ScHfZn4 in P4/mmm / hybrid DFT (HSE06) / unit-cell volume (6 atoms): 102.7 Å³
MgTaRh₂ in #225 / DFT-PBE / cell volume (Z = 4): 249.0 Å³
NbMo in #12 / MACE-MPA-0 (machine-learned potential) / unit cell volume (Z = 6): 201.8 Å³
CrB-type scandium monosilicide in #63 / PBE0 / unit-cell volume: 143.4 Å³ / number of formula units Z: 4 / volume per atom: 17.92 Å³